DFT results

hexagonal LiO (space group P63/mmc) by PBEsol → unit cell volume (8 atoms) 63.93 Å³
Be4SO3 (space group Imma) by SevenNet-0 (machine-learned potential) → unit-cell volume (32 atoms) 282.1 Å³, volume per atom 8.816 Å³
AgCu2AsSe4 (space group I-42m) by PBEsol → unit cell volume (Z = 2) 355.4 Å³
CuNbO3 (space group C2/m) by r2SCAN+U → cell volume V (40 atoms) 579.6 Å³